Calculated properties

At the r²SCAN level, LiZrS2 (space group R-3m) shows a conventional cell volume (hexagonal axes, Z = 3) of 212.4 Å³ and a volume per atom of 17.70 Å³.
According to B3LYP, LaCu15Zn8BeGe7S32 (space group P1) has a conventional cell volume (Z = 1) of 1288 Å³.